First-principles data

- Sr2Cu2CoO2S2 (I4/mmm): HSEsol cell volume 271.8 Å³, number of formula units Z 2
- Zr3TaC4 (Pm-3m): DFT (PBEsol) unit-cell volume 97.73 Å³, number of formula units Z 1, volume per atom 12.22 Å³
- AlScGeO (#166): DFT (PBEsol) volume of the unit cell (hexagonal axes, Z = 6) 383.9 Å³
- PmNd2Tl3Se6 (#12): r2SCAN+rVV10 unit-cell volume (24 atoms) 725.3 Å³
- Cd2CaC3N6 (#12): rev-vdW-DF2 unit cell volume (Z = 2) 332.7 Å³
- VTl2O3 (#36): r2SCAN+U unit cell volume (48 atoms) 919.7 Å³
- Co5Fe3 (#156): MEAM (force field) unit cell volume 90.56 Å³, number of formula units Z 1
- PtTi4N3 (P-6m2): DFT (r2SCAN) volume of the conventional unit cell 88.88 Å³, number of atoms in the cell 8
- HgMgPBr (#160): DFT (PBEsol) unit-cell volume (hexagonal axes, 12 atoms) 338.6 Å³, volume per atom 28.21 Å³
- NaBa2Cu3S5 (C2/m): DFT (PBE) unit cell volume (44 atoms) 953.0 Å³, volume per atom 21.66 Å³
- RhPt3 (#221): PET-OMAD-S (machine-learned potential) conventional cell volume (Z = 1) 58.44 Å³, volume per atom 14.61 Å³
- AlGa4InN6 (#156): GFN1-xTB (tight binding) unit cell volume (12 atoms) 162.3 Å³, volume per atom 13.52 Å³
- SmAsTe (#62): r2SCAN+rVV10 unit cell volume (Z = 4) 313.4 Å³, volume per atom 26.12 Å³
- Ga3AlNPAs2 (#8): PET-MAD-S 1.6 (machine-learned potential) conventional cell volume 298.9 Å³, number of formula units Z 2
- Hf2N (#58): hybrid DFT (HSE06) conventional cell volume 92.11 Å³, number of atoms in the cell 6, volume per atom 15.35 Å³
- InAu6Ge (#65): DFT (r2SCAN) unit cell volume (16 atoms) 295.2 Å³
- beta-cristobalite SiO2 (I-42d): DFT (PBEsol) cell volume V 181.9 Å³, number of formula units Z 4
- ordered Ba1.5Ca1.5Mg (#12): PET-MAD-S 1.6 (machine-learned potential) cell volume (16 atoms) 723.5 Å³
- Sc2Co3Cu (R-3m): DFT (r2SCAN) volume of the conventional unit cell (hexagonal axes) 252.7 Å³, number of formula units Z 3, volume per atom 14.04 Å³
- PdFe6Mn (#123): DFT (PBE) unit-cell volume (Z = 1) 99.25 Å³, volume per atom 12.41 Å³
- VAg3SeS3 (#160): r2SCAN+rVV10 unit cell volume (hexagonal axes) 633.4 Å³, number of atoms in the cell 24, volume per atom 26.39 Å³
- PbS3 (#11): rev-vdW-DF2 unit-cell volume 202.4 Å³, number of formula units Z 2
- Li3PO4 (#215): DFT (r2SCAN) conventional cell volume (8 atoms) 121.5 Å³, volume per atom 15.19 Å³
- N (#12): HSE06+D3 (remark: doubtful: two programs disagree under rev-vdW-DF2) cell volume V (4 atoms) 85.25 Å³, volume per atom 21.31 Å³